Simulation summary

Q: What does r2SCAN+rVV10 give for VHSe [P21/m]?
A: The L* (CIELAB colour) is 68, the a* is -4, the CIE 1976 b* coordinate is -3 and the colour coordinate C* (CIELAB) is 5.

Q: What does r2SCAN+rVV10 give for SrLaTeSe [R3m]?
A: The L* (CIELAB colour) is 42, the a* is 6, the CIE 1976 b* coordinate is -9 and the colour coordinate C* (CIELAB) is 11.